Simulation summary

CuZrTaS<sub>5</sub> in Cmc2<sub>1</sub>, no. 36 | r2SCAN+rVV10 | conventional cell volume (Z = 4): 681.9 Å³
NbSiC2 in P3m1 | PET-OMat-S (machine-learned potential) | conventional cell volume (Z = 2): 99.63 Å³
VPd<sub>2</sub>Au in P4/mmm, no. 123 | TM | conventional cell volume (4 atoms): 59.40 Å³
BaTiP<sub>2</sub> in P4/nmm, no. 129 | DFT-PBEsol | conventional cell volume: 196.6 Å³ | number of formula units Z: 2
SnGe<sub>2</sub>SeTe<sub>2</sub> in Imm2, no. 44 | DFT-PBE | conventional cell volume: 340.5 Å³ | number of formula units Z: 2
Y5Pd2In4 in Pbam | DFT (r2SCAN) | conventional cell volume: 536.8 Å³ | number of atoms in the cell: 22
Mn3Co in Pm-3m | PET-OMat-S (machine-learned potential) | conventional cell volume (Z = 1): 44.59 Å³
M'-type LuTaO<sub>4</sub> | PET-OMAD-S (machine-learned potential) | conventional cell volume (12 atoms): 149.6 Å³
SnGeO<sub>4</sub> in P2/c, no. 13 | DFT (r2SCAN) | conventional cell volume: 125.3 Å³ | number of formula units Z: 2
Cu<sub>2</sub>CdTiS<sub>4</sub> in I-4, no. 82 | DFT (r2SCAN) | conventional cell volume: 321.4 Å³ | number of formula units Z: 2 | volume per atom: 20.09 Å³
sellaite (MgF<sub>2</sub>) | DFT (LDA) | conventional cell volume: 63.95 Å³ | number of formula units Z: 2 | volume per atom: 10.66 Å³
CuNbO<sub>3</sub> in P2<sub>1</sub>/c, no. 14 | DFT-PBEsol | conventional cell volume: 217.8 Å³ | number of atoms in the cell: 20
Mg4SmCa2Ge4 in Immm | DFT (r2SCAN) | conventional cell volume: 488.8 Å³ | number of atoms in the cell: 22 | volume per atom: 22.22 Å³
ScH<sub>3</sub> in Pm-3n, no. 223 | DFT (r2SCAN) | conventional cell volume (Z = 2): 55.12 Å³
CaCuSeF in P4/nmm, no. 129 | r2SCAN+rVV10 | conventional cell volume (Z = 2): 128.5 Å³
Na<sub>3</sub>TeF in Pm-3m, no. 221 | PET-MAD-S 1.6+D3(BJ) (machine-learned potential) | conventional cell volume (5 atoms): 96.47 Å³